## orthorhombic Ti$_3$TaNb$_2$Mn$_3$Ru$_3$ (space group No. 35)
PET-OMat-S (machine-learned potential) results
volume of the conventional unit cell: 350.1 Å³
number of formula units Z: 2

## tetragonal Zr$_2$PdIn (space group No. 123)
r2SCAN meta-GGA results
volume of the conventional unit cell: 80.23 Å³
number of atoms in the cell: 4

## hexagonal hafnium oxysulfide (space group No. 186)
r²SCAN+rVV10 results
volume of the conventional unit cell: 93.42 Å³
number of atoms in the cell: 6

## SnHfSiGeO7 (space group P1)
r²SCAN+D3(BJ)-ATM results
volume of the conventional unit cell (11 atoms): 143.0 Å³